First-principles data

Task: estimate the PBE result for Sn4CdZnMg2O12 (space group Pm).
Answer: conventional cell volume 235.2 Å³ and number of formula units Z 1